Simulation summary

PBEsol gives SnSi3 (R3m) a conventional cell volume (hexagonal axes) of 279.6 Å³ and a number of formula units Z of 3. AM05 predicts that RuCuGa2 (P4/mmm) has a unit cell volume (Z = 1) of 52.69 Å³. PBE predicts that KNaCoF4 (Fmm2) has a volume of the unit cell of 417.9 Å³ and a number of atoms in the cell of 28. HSE06 gives BaRu2GeP (I4mm) a unit cell volume (Z = 2) of 202.3 Å³. r2SCAN+rVV10 gives CaPbTeO6 (P312) a cell volume V of 124.5 Å³ and a number of formula units Z of 1. HSE06 gives BaSrAl2F10 (Imm2) a cell volume of 433.5 Å³ and a number of atoms in the cell of 28. PBEsol gives Li2Cd2Zn (R-3m) a unit cell volume (hexagonal axes) of 250.1 Å³ and a number of formula units Z of 3. LDA gives Cs2NaAuO (P4/mmm) a unit cell volume (Z = 1) of 144.7 Å³.